PET-MAD-S 1.6 (machine-learned potential) run on rhombohedral AlBP2 in R3m finished: unit cell volume (hexagonal axes, 24 atoms) = 381.7 Å³
r2SCAN+U, at 300 K with vibrations run on dwornikite (NiSO4·H2O) finished: unit cell volume (36 atoms) = 348.5 Å³